Calculated properties

Crystal, Symmetry, System, Functional, Remark, Result
Mg₂YP₂, #164, -, r2SCAN, -, resistivity times mean free path along worst axis 516 ×10⁻¹⁶ Ω m²
I4/mcm CuAl2(110) on P4/mmm TiAl(101), -, -, r2SCAN+rVV10, -, work of separation 3.09 J/m²; shortest distance across 2.58 Å; contact potential 0.07 eV
PbGaF5, C2/c, -, r2SCAN, -, "electrons per atom (filled shells, Pb 6s) 1.9; band centre from the valence band top (filled shells, Pb 6s) -3.90 eV; electrons per atom (filled shells, Pb 6p) 0.6; band centre from the valence band top (filled shells, Pb 6p) -3.25 eV; electrons per atom (filled shells, Ga 4s) 0.4; band centre from the valence band top (filled shells, Ga 4s) -5.99 eV"
Cd₅Li₂O₅, #12, -, r2SCAN, -, wavelength (dip in reflectance) 650 nm; reflectance (dip in reflectance) 19 %
Mn₅O₈, #12, -, PBEsol+DMFT at 600 K, -, "magnetic ions' share of the states at the poorer edge of the gap by DMFT, taken as 0 if there is no gap or a wide band sets it 55 %; mean lasting moment of the Mn atoms by DMFT 3.69 μB"
Cu/SiGe(110) interface, -, -, r2SCAN with HSE06 band edges, -, electron barrier 0.66 eV; hole barrier 0.37 eV
Fm-3m CsF(100) on F-43m InAs(100), -, -, r2SCAN+rVV10 with HSE06 band edges, -, valence offset (film less substrate) -4.20 eV; conduction offset (film less substrate) 2.86 eV
VCu3, P4/mmm, -, MACE-MPA-0 (machine-learned potential), -, volume 12.3 Å³/atom
LaNi₃/InGaAs₂(110) interface, -, -, r2SCAN with HSE06 band edges, this method failed its lab check, electron barrier -0.06 eV; hole barrier 0.58 eV
Zn₂CdTeIBr₃, #156, -, r2SCAN, -, shear modulus 7 GPa; Young's modulus 19 GPa
Sn₂PbBaF₈, #44, -, WC, doubtful: it includes the strain energy of another functional's geometry, formation energy -2.63 eV/atom
Zr₄ScB₄C₃, #156, -, r2SCAN, -, density 5.80 g/cm³; energy above competing phases 63 meV/atom; cohesive energy 7.13 eV/atom; states at Fermi level 0.23 per eV per atom
VCu₂AgSe₄, #111, -, r2SCAN, -, refractive indices for light polarised (across c) 2.714; refractive indices for light polarised (along c) 2.572
VTi₂Si₃, #38, under biaxial strain of -1% in the (010) plane, AM05, -, "density of states within about 0.2 eV of the Fermi level 0.663 states/eV per atom; energy relative to the unstrained cell 1.933 meV/atom; mean in-plane stress, positive in tension -2.299 GPa"
P-3m1 Li₂CeP₂(0001) on a F-43m InP(111)B substrate, -, -, r2SCAN+rVV10, -, work of separation 1.21 J/m²; shortest distance across 2.40 Å; interface dipole -1.95 eV
Mg3ZnSe4, P-43m, holes, HSE06+SOC, -, highest power factor over relaxation time (300 K) 9.3 ×10¹⁰ W/(m K² s); highest power factor over relaxation time (600 K) 31 ×10¹⁰ W/(m K² s); highest power factor over relaxation time (900 K) 55 ×10¹⁰ W/(m K² s)